DFT results

CdS(100) (F-43m) covered by SnO(001) (P4/nmm) by r²SCAN+rVV10 with HSE06 band edges -> band offset VBM(SnO) − VBM(CdS) 1.01 eV, band offset CBM(SnO) − CBM(CdS) -0.858 eV
FeSi(110) (P213) covered by In4Te3(010) (Pnnm) by r²SCAN+rVV10 with HSE06 band edges -> band offset VBM(In4Te3) − VBM(FeSi) 0.55 eV, band offset CBM(In4Te3) − CBM(FeSi) -0.44 eV
C(110) (Fd-3m) covered by Mg2Si(110) (Fm-3m), coincidence cell 3 by r²SCAN+rVV10 with HSE06 band edges -> band offset VBM(Mg2Si) − VBM(C) 0.320 eV, band offset CBM(Mg2Si) − CBM(C) -4.45 eV
SrO(100) (Fm-3m) covered by NaScO2(10-14) (R-3m) by r²SCAN+rVV10 with HSE06 band edges -> band offset VBM(NaScO2) − VBM(SrO) -0.622 eV, band offset CBM(NaScO2) − CBM(SrO) 0.391 eV
Ca4P2O(001) (I4/mmm) covered by LiF(100) (Fm-3m) by r²SCAN+rVV10 with HSE06 band edges -> band offset VBM(LiF) − VBM(Ca4P2O) -6.25 eV, band offset CBM(LiF) − CBM(Ca4P2O) 3.57 eV
P42/nmc ZrO2(001) on Pca21 HfO2(100) by r²SCAN+rVV10 with HSE06 band edges -> band offset VBM(ZrO2) − VBM(HfO2) -0.22 eV, band offset CBM(ZrO2) − CBM(HfO2) -0.57 eV
Pbam Ca2SnO4(101) on P42/mnm SnO2(100), fit 2 by r²SCAN+rVV10 with HSE06 band edges -> band offset VBM(Ca2SnO4) − VBM(SnO2) 0.764 eV, band offset CBM(Ca2SnO4) − CBM(SnO2) 2.39 eV
F-43m ScPtSb(100) on P4mm BaTiO3(100) by r²SCAN+rVV10 with HSE06 band edges -> band offset VBM(ScPtSb) − VBM(BaTiO3) 3.51 eV, band offset CBM(ScPtSb) − CBM(BaTiO3) 1.00 eV